First-principles data

Hf3Ni3SbAs3 (R3c)
functional: r²SCAN
ρ_calc: 10.64 g/cm3
atomisation energy per atom: 5.19 eV atom⁻¹